{"formula": "Ir3ScB4", "sg": "No. 176", "case": "conduction electrons", "xc": "HSE06 + SOC", "thermoelectric power (TEP) at 600 K with doping of 1e+18 per cubic centimetre [uV/K]": 38, "thermoelectric power (TEP) at 600 K with doping of 1e+19 per cubic centimetre [uV/K]": 38, "thermoelectric power (TEP) at 600 K with doping of 1e+20 per cubic centimetre [uV/K]": 36, "thermoelectric power (TEP) at 600 K with doping of 1e+21 per cubic centimetre [uV/K]": -29}
{"formula": "RhLuSr3O6", "sg": "No. 167", "xc": "r2SCAN", "mean atomic volume [Å^3/atom]": 14.0}
{"formula": "IrO2", "sg": "P42/mnm", "case": "dilute Bi solute", "xc": "r2SCAN", "remark": "it replaces Ir; with a chemical potential of -0.65 eV for the replaced atom", "solution energy E_sol (elemental solute reference) [eV]": 0.23}
{"formula": "La3BS6", "sg": "No. 36", "xc": "r2SCAN", "n-type DOS effective mass [m_e]": 2.1, "conduction-band effective DOS at 300 K [cm^-3]": 7.4e+19, "energy difference between the first and second conduction bands [eV]": 0.23, "hole effective mass [m_e]": 1.0, "mdh* [m_e]": 1.6, "NV (300 K) [cm^-3]": 5.3e+19}
{"formula": "Zr3YKCs8Sb8", "sg": "No. 5", "xc": "r2SCAN", "net magnetization [μB per atom]": 0.00}
{"formula": "Ti4CaO8", "sg": "No. 12", "xc": "r2SCAN+U", "absolute difference between majority- and minority-spin VBM energies [eV]": 3.03, "absolute difference between majority- and minority-spin CBM energies [eV]": 0.05}
{"formula": "Ga4In3AuBa2", "sg": "No. 115", "xc": "r2SCAN", "mean atoms-in-molecules (AIM) charge on Ba [e]": 1.25, "mean atoms-in-molecules (AIM) charge on Au [e]": -0.95, "mean atoms-in-molecules (AIM) charge on In [e]": -0.18, "mean atoms-in-molecules (AIM) charge on Ga [e]": -0.25}
{"formula": "W2MgO6", "sg": "No. 31", "xc": "r2SCAN+U", "net magnetization [μB per atom]": 0.00}
{"formula": "VIn2TlCl6", "sg": "No. 14", "xc": "r2SCAN+U+rVV10", "formation enthalpy [eV atom⁻¹]": -1.21}
{"formula": "TiSc3K3S8", "sg": "No. 166", "xc": "r2SCAN", "mean atoms-in-molecules (AIM) charge on K [e]": 0.82, "mean atoms-in-molecules (AIM) charge on Sc [e]": 1.89, "mean atoms-in-molecules (AIM) charge on Ti [e]": 1.93, "mean atoms-in-molecules (AIM) charge on S [e]": -1.25}
{"formula": "FeAsP", "sg": "Pmn21", "case": "at 300 K", "xc": "r2SCAN", "a-axis phonon thermal conductivity κph [W m-1 K-1]": 46, "lattice contribution to the b-axis thermal conductivity [W m-1 K-1]": 29, "κL along c [W m-1 K-1]": 37}
{"formula": "CaUMo4O16", "sg": "P2/c", "xc": "r2SCAN", "elastic constant C11 [GPa]": 117, "elastic constant C12 [GPa]": 27.4, "elastic constant C13 [GPa]": 32.7, "elastic constant C22 [GPa]": 162, "elastic constant C23 [GPa]": 86.1, "elastic constant C33 [GPa]": 219}
{"formula": "USn2F8", "sg": "C2/m", "xc": "r2SCAN+rVV10", "μ0M [T]": 0.15}
{"formula": "NiMgO2", "sg": "No. 123", "xc": "r2SCAN+U", "first moment of the normalized magnesium partial phonon density of states [cm^-1]": 347, "first moment of the normalized nickel partial phonon density of states [cm^-1]": 234, "first moment of the normalized oxygen partial phonon density of states [cm^-1]": 439}
{"formula": "amorphous antimony-tellurium-selenium (40 at.% Sb, 26 at.% Te and 34 at.% Se)", "xc": "r2SCAN+rVV10", "remark": "a learned potential made the glass", "harmonic phonon specific heat at 100 K [kJ/(kg K)]": 0.186, "harmonic phonon specific heat at 150 K [kJ/(kg K)]": 0.207, "harmonic phonon specific heat at 200 K [kJ/(kg K)]": 0.216, "harmonic phonon specific heat at 250 K [kJ/(kg K)]": 0.221, "harmonic phonon specific heat at 300 K [kJ/(kg K)]": 0.223, "harmonic phonon specific heat at 400 K [kJ/(kg K)]": 0.226}
{"formula": "SnMgY2O6", "sg": "No. 146", "xc": "r2SCAN", "remark": "signs depend on the cell's orientation", "electro-optic coefficient r13 [pm/V]": 1.93, "electro-optic coefficient r22 [pm/V]": 0.85, "electro-optic coefficient r11 [pm/V]": -0.62, "electro-optic coefficient r33 [pm/V]": -0.54, "electro-optic coefficient r51 [pm/V]": 0.25, "electro-optic coefficient r41 [pm/V]": -0.18}
{"formula": "CoxZn1−xPtF6 (x = 0.25)", "sg": "No. 148", "case": "statistically disordered mixed crystal", "xc": "HSE06", "theoretical energy band gap [eV]": 3.43}
{"formula": "beta-divanadium pentoxide", "xc": "r2SCAN + SOC", "SOC-induced valence-band spin splitting [meV]": 0.00, "k-linear spin-splitting coefficient of the valence band [eV Å]": 0.00, "conduction-electron spin splitting [meV]": 0.00, "spin-splitting coefficient α for conduction electrons [eV Å]": 0.00}
{"formula": "Fe2SiP", "sg": "Pmc21", "xc": "r2SCAN", "PDOS(EF) of iron 3d orbitals per eV per atom of Fe": 0.72, "PDOS(EF) of silicon 3p orbitals per eV per atom of Si": 0.086, "PDOS(EF) of phosphorus 3p orbitals per eV per atom of P": 0.078}
{"formula": "PdAg2F8", "sg": "No. 12", "xc": "r2SCAN", "remark": "has imaginary modes", "largest imaginary phonon frequency [cm^-1]": -71, "upper limit of the phonon spectrum [cm^-1]": 596, "ωLO,max at Γ [cm^-1]": 596}
{"formula": "CuFe5", "sg": "No. 65", "xc": "r2SCAN + SOC", "magnetic anisotropy energy density [MJ/m³]": 0.12, "MAE [meV per magnetic atom]": 0.011, "μ₀H_a [T]": 0.14, "dimensionless magnetic hardness (κ)": 0.17, "upper limit of the energy product [kJ/m³]": 225, "μ₀M_spin [T]": 2.23}
{"formula": "K2GeF4", "sg": "No. 63", "xc": "r2SCAN", "theoretical smallest direct gap [eV]": 2.86}
{"formula": "PtNiFe6N2", "sg": "No. 123", "case": "ordered, space group P4/mmm, 33% unlike pairs", "xc": "SevenNet-l3i5 (machine-learned potential)", "mean atomic volume [Å^3/atom]": 11.0}
{"formula": "ZrSi2Ge3", "sg": "P3m1", "xc": "PBEsol", "remark": "without LO-TO splitting", "top zone-centre optical mode [cm^-1]": 381}